Calculations on VZnAl₂ (I4̄m2) with HISS yield a conventional cell volume of 112.7 Å³ and a number of formula units Z of 2. With r2SCAN+U, we obtain for PdTiO₃ (R3̄) a conventional cell volume (hexagonal axes) of 340.2 Å³ and a number of formula units Z of 6.